Calculated properties

Al3PBi2 [P3m1]
functional: DFT-r2SCAN
conventional cell volume: 167.6 Å³
number of formula units Z: 1

O4PtSc [I41md]
functional: DFT-r2SCAN
volume of the conventional unit cell (Z = 4): 276.2 Å³

CuMnNaSe2 [Cm]
functional: DFT-PBEsol
unit cell volume (10 atoms): 199.0 Å³

Li2O3Sn [Cmmm]
functional: TPSS
volume of the unit cell: 127.0 Å³
number of formula units Z: 2

AlGa3N4 [Cm]
functional: SevenNet-0 (machine-learned potential)
unit cell volume: 183.1 Å³
number of formula units Z: 2
volume per atom: 11.44 Å³

Cd2PSb3Sn2 [C2]
functional: r²SCAN+rVV10
unit-cell volume (16 atoms): 509.3 Å³

AgCu2InSe4Ti [P-42m]
functional: DFT-r2SCAN
conventional cell volume: 228.0 Å³
number of formula units Z: 1

L10-ordered FePt
functional: DFT-PBEsol
remark: not the ground state
cell volume V (2 atoms): 26.62 Å³

α-Ga2O3 [R-3c]
functional: GFN1-xTB (tight binding)
volume of the conventional unit cell (hexagonal axes): 312.7 Å³
number of formula units Z: 6
volume per atom: 10.42 Å³

I2SYb2 [R-3m]
functional: r²SCAN+rVV10
volume of the unit cell (hexagonal axes, 15 atoms): 459.1 Å³

SrCaO2 [R-3m]
functional: r²SCAN+rVV10
cell volume (hexagonal axes): 183.2 Å³
number of atoms in the cell: 12

CoPt3 [Pm-3m]
functional: SevenNet-0 (machine-learned potential)
volume of the unit cell (Z = 1): 58.87 Å³
volume per atom: 14.72 Å³

PtSi2 [Pnnm]
functional: CHGNet 0.3.0 (machine-learned potential)
unit cell volume: 97.03 Å³
number of formula units Z: 2

face-centered cubic Ir
functional: DFT-PBE
conventional cell volume (4 atoms): 57.89 Å³

AsCoO4 [Imma]
functional: DFT-PBEsol
unit cell volume (Z = 4): 251.7 Å³

empressite (AgTe)
functional: optB86b-vdW
volume of the conventional unit cell (Z = 16): 825.3 Å³

beta-CdO3Te
functional: DFT-PBEsol
cell volume: 1177 Å³
number of atoms in the cell: 80

inverse spinel Fe2MgO4 [Imma]
functional: DFT-PBEsol
volume of the conventional unit cell (Z = 4): 283.6 Å³

rock salt AgF [Fm-3m]
functional: DFT-PBE
cell volume (8 atoms): 126.9 Å³

CdClHO [R-3m]
functional: r²SCAN+rVV10
unit cell volume (hexagonal axes): 737.3 Å³
number of atoms in the cell: 48

CoSb2 [P21/c]
functional: DFT-r2SCAN
conventional cell volume (Z = 8): 482.9 Å³

AuCu5I6 [P3m1]
functional: DFT-PBEsol
volume of the conventional unit cell: 331.3 Å³
number of formula units Z: 1

La6HfSc2 [Immm]
functional: DFT-r2SCAN
unit cell volume (Z = 2): 575.9 Å³
volume per atom: 31.99 Å³

AuNi2Sn3 [P63/mmc]
functional: SevenNet-0 (machine-learned potential)
unit cell volume (Z = 2): 231.7 Å³

La4RuZn [F-43m]
functional: DFT-r2SCAN
volume of the unit cell: 2752 Å³
number of formula units Z: 16
volume per atom: 28.67 Å³

AlN2Sc [P63mc]
functional: DFT-HSE06
unit-cell volume: 90.16 Å³
number of atoms in the cell: 8

Al3Zr2 [P4/m]
functional: DFT-r2SCAN
volume of the unit cell (10 atoms): 185.6 Å³

Al5AsP4 [I-4m2]
functional: WC
unit cell volume: 423.5 Å³
number of formula units Z: 2

AsO2Sc2 [I4/mmm]
functional: SCAN+rVV10
unit cell volume: 151.3 Å³
number of atoms in the cell: 10

CoO3Sm [Pnma]
functional: DFT-r2SCAN
volume of the unit cell: 211.2 Å³
number of atoms in the cell: 20
volume per atom: 10.56 Å³

inverse perovskite AlNTi3
functional: DFT-r2SCAN
unit cell volume (5 atoms): 69.76 Å³

InNi12Zr3 [P-4m2]
functional: DFT-r2SCAN
conventional cell volume: 616.8 Å³
number of atoms in the cell: 48